Simulation summary

GaLa₂Pt₃Sn₄ (space group P4̄m2) | r²SCAN | colour CIELAB (L*) 77 | colour CIELAB (a*) 1 | colour CIELAB (b*) 2 | colour CIELAB (C*) 2